Calculated properties

Q: What does hybrid DFT (HSE06) give for TeSe2 (P2)?
A: The theoretical E_g (direct) is 1.03 eV, the theoretical E_gap with SO coupling is 0.72 eV and the theoretical spin-orbit-corrected direct band-gap energy is 0.85 eV.

Task: estimate the DFT (r2SCAN) result for Zr6IrIn2 (P-62m).
Answer: ε_2^inter(3 eV) 14 and ε_2^inter(5 eV) 9.2

Q: What does r²SCAN+rVV10 give for I-43d Y2C3(100) on P-6m2 TaN(10-10)?
A: The separation work is 1.81 J m-2, the minimum distance across the interface d_min is 2.31 Å and the contact potential difference Φ(film) − Φ(substrate) is -2.50 eV.

Q: What does r²SCAN+rVV10 give for PtNa2I6 (R-3)?
A: The sodium electric field gradient (V_zz) is 0.28 ×10²¹ V/m², the electric field gradient asymmetry η at the sodium nucleus is 0.00, the absolute value of eQV_zz/h at the sodium nucleus is 0.709 MHz, the maximum sodium nuclear quadrupole resonance (NQR) frequency is 0.355 MHz, the iodine electric field gradient (V_zz) is 78.8 ×10²¹ V/m² and the electric field gradient asymmetry η at the iodine nucleus is 0.09.